Ir2La (No. 227) by PBEsol => lowest optical phonon at the zone centre (negative if imaginary) 57.21 cm⁻¹
Ba2O6SrW (No. 148), free carriers (electrons) by HSE06 + spin-orbit coupling => Seebeck coefficient at 300 K (doping 1e+18 per cm³) -585 μV/K, Seebeck coefficient at 300 K (doping 1e+19 per cm³) -388 μV/K, Seebeck coefficient at 300 K (doping 1e+20 per cm³) -199 μV/K, Seebeck coefficient at 300 K (doping 1e+21 per cm³) -62 μV/K